Computed values

With r²SCAN, we obtain for SrCaRu₂Ge₂ (P4mm, no. 99) a formation energy of -0.56 eV per atom.
With r2SCAN+rVV10, we obtain for Zr₃N₂ (R3̄c, no. 167) a formation energy of -1.64 eV per atom.
Calculations on Nb₄Si (R3̄, no. 148) with GGA-PBEsol yield a formation energy of -0.35 eV per atom.
With r²SCAN, we obtain for Fe₄GaGe₃ (R3, no. 146) a formation energy of 0.07 eV per atom.
Calculations on dimolybdenum trioxide (R3̄c, no. 167) with r2SCAN+U yield a formation energy of -1.93 eV per atom.
With r²SCAN, we obtain for InTaSe₂ (P6̄m2, no. 187) a formation energy of -0.71 eV per atom.
Calculations on Pb₄CdSe₅ (I4/m, no. 87) with BEEF-vdW yield a formation energy of -0.57 eV per atom.
Calculations on NaLi₂BN₂ (I4/mmm, no. 139) with r2SCAN+D3(BJ) (remark: doubtful: it includes the strain energy of another functional's geometry) yield a formation energy of -0.90 eV per atom.
With r²SCAN, we obtain for Mg₅Ir₂ (P6₃/mmc, no. 194) a formation energy of -0.35 eV per atom.
Calculations on Pt₂SnO₆ (P3̄1m, no. 162) with r²SCAN yield a formation energy of -0.96 eV per atom.
With GGA-PBEsol, we obtain for W₃TaGeSi₇ (P4mm, no. 99) a formation energy of -0.42 eV per atom.
Calculations on YInTe₂ (R3̄m, no. 166) with r²SCAN yield a formation energy of -1.16 eV per atom.
Calculations on SrAl₂ZrO₆ (R32, no. 155) with WC (remark: doubtful: it includes the strain energy of another functional's geometry) yield a formation energy of -3.21 eV per atom.
With HSE06+D3, we obtain for barite-type plumbous sulfate (remark: D3 may have made this false) a formation energy of -1.55 eV per atom. Experimentally, PbSO4 (Pnma) has a formation enthalpy of -919.94 kJ/mol (anglesite, 298 K).
With r2SCAN+rVV10, we obtain for ordered CuSe₀.₇₅S₀.₂₅ (P3m1, no. 156) a formation energy of -0.12 eV per atom.
Calculations on Nb₂RuZn₃ (P6₃/mmc, no. 194) with r²SCAN yield a formation energy of -0.17 eV per atom.